Computed values

Calculations on Y2Pt6Al (space group C2/m, monoclinic) with PET-MAD-S 1.6 (machine-learned potential) yield a unit cell volume of 324.7 Å³ and a number of formula units Z of 2.

Calculations on Ta2O5 (space group C2/m, monoclinic) with PET-OMat-S (machine-learned potential) yield a unit cell volume (Z = 2) of 260.9 Å³.

With DFT-r2SCAN, we obtain for SrPdH3 (space group Pm-3m) a unit cell volume (5 atoms) of 55.95 Å³ and a volume per atom of 11.19 Å³.

With DFT-PBEsol, we obtain for Ga2Te5 (space group I4/m, tetragonal) a unit cell volume of 421.9 Å³ and a number of formula units Z of 2.

With GAM, we obtain for HfTa7 (space group P4/mmm, tetragonal) a unit cell volume of 150.5 Å³ and a number of atoms in the cell of 8.

Calculations on Ti5NiSn2 (space group Pm, monoclinic) with DFT-r2SCAN yield a unit cell volume (Z = 1) of 137.6 Å³.

With DFT-r2SCAN, we obtain for rutile SnO2 (space group P4_2/mnm, tetragonal) a unit cell volume of 72.54 Å³ and a number of formula units Z of 2.

Calculations on L10 TiIr with vdW-DF-cx yield a unit cell volume of 29.45 Å³ and a number of atoms in the cell of 2.

With DFT-r2SCAN, we obtain for Ag5IF4 (space group C2/m, monoclinic) a unit cell volume (20 atoms) of 331.2 Å³.

Calculations on Ti2Ru4IrAl3 (space group P4mm, tetragonal) with PET-OMat-S (machine-learned potential) yield a unit cell volume of 140.4 Å³ and a number of formula units Z of 1.

Calculations on AlGe2Se6 (space group C222, orthorhombic) with r²SCAN+rVV10 yield a unit cell volume of 471.1 Å³ and a number of atoms in the cell of 18.

With DFT-r2SCAN, we obtain for MnFeAl (space group I4mm, tetragonal) a unit cell volume (Z = 2) of 79.68 Å³.

With r²SCAN+D3(BJ), we obtain for CdY4Zn2Al (space group R-3m) a unit cell volume (hexagonal axes, Z = 3) of 560.8 Å³.

With DFT-PBEsol, we obtain for SrZrO3 (space group P6_3/mmc, hexagonal) a unit cell volume of 438.6 Å³ and a number of formula units Z of 6.

Calculations on PdCu2Bi (space group P3, trigonal) with r²SCAN+rVV10 yield a unit cell volume (Z = 20) of 1353 Å³.

Calculations on tellurobismuthite (Bi2Te3) with r²SCAN+D4 yield a unit cell volume (hexagonal axes, 15 atoms) of 531.6 Å³ and a volume per atom of 35.44 Å³.

With PET-MAD-S 1.6 (machine-learned potential), we obtain for ordered GeMgS1.5Te0.5 (space group Cm, monoclinic) a unit cell volume (16 atoms) of 348.2 Å³ and a volume per atom of 21.76 Å³.

With DFT-r2SCAN, we obtain for BeAl4S7 (space group C2, monoclinic) a unit cell volume (24 atoms) of 486.0 Å³.

Calculations on ordered BeS0.5Se0.5 (space group I-42d, tetragonal) with PET-OMat-S (machine-learned potential) yield a unit cell volume of 253.9 Å³ and a number of atoms in the cell of 16.

Calculations on La3Sc (space group Pm-3m, cubic) with r²SCAN+rVV10 yield a unit cell volume (Z = 1) of 132.1 Å³.

With r²SCAN+rVV10, we obtain for Bi6O8Se (space group P4/mmm, tetragonal) a unit cell volume of 282.3 Å³ and a number of formula units Z of 1.

With DFT-PBE, we obtain for InAl2As2Sb (space group I-4m2, tetragonal) a unit cell volume (Z = 2) of 330.7 Å³ and a volume per atom of 27.56 Å³.

With DFT-r2SCAN, we obtain for Zr2TiO6 (space group C2/c, monoclinic) a unit cell volume of 481.0 Å³, a number of formula units Z of 4 and a volume per atom of 13.36 Å³.

With DFT-HSE06, we obtain for Ba3MgTa2O9 (space group P6_3/mmc, hexagonal) a unit cell volume (Z = 2) of 428.1 Å³ and a volume per atom of 14.27 Å³.